First-principles data

| crystal | space group | method | result |
|---|---|---|---|
| tetragonal SrCo2In2 | I4/mmm | PBEsol | cell volume (Z = 2) 198.3 Å³ |
| orthorhombic CsAlO(TeO3) | Pnma | r2SCAN | unit cell volume (Z = 4) 518.6 Å³; volume per atom 18.52 Å³ |
| monoclinic ordered In0.5Al0.5S | C2/c | r2SCAN | conventional cell volume 396.3 Å³; number of atoms in the cell 16; volume per atom 24.77 Å³ |
| rhombohedral TiNbCN | R-3m | r2SCAN | unit-cell volume (hexagonal axes) 250.8 Å³; number of formula units Z 6 |
| PtIr2 | P-3m1 | HISS+SOC | conventional cell volume 42.75 Å³; number of formula units Z 1 |
| TeCl4 | C2/c | r2SCAN | conventional cell volume (Z = 16) 2557 Å³ |
| monoclinic MgZn5TeSSe4 | Cm | PBEsol | volume of the unit cell 559.4 Å³; number of formula units Z 2 |
| rhombohedral ordered Mg0.5Cd0.5Te | R3m | PBE | conventional cell volume (hexagonal axes) 424.0 Å³; number of atoms in the cell 12 |
| ScAlSi2 | P-3m1 | PET-OMat-S (machine-learned potential) | unit cell volume (8 atoms) 143.6 Å³ |
| orthorhombic La2Pd5Cu5 | Pmmm | r2SCAN | unit cell volume 202.7 Å³; number of atoms in the cell 12 |
| orthorhombic Al3NPAs | Imm2 | vdW-DF3-opt2 | unit cell volume (Z = 2) 207.6 Å³; volume per atom 17.30 Å³ |
| monoclinic Mn2WO5 | C2/c | r2SCAN+U | cell volume V 768.0 Å³; number of formula units Z 8; volume per atom 12.00 Å³ |